spin-polarised G₀W₀@r2SCAN predicts that CaVO2 (R-3m) (start: r²SCAN) has a margin from the conduction edge up to the lowest empty d level by G0W0 from r2SCAN of 0.06 eV.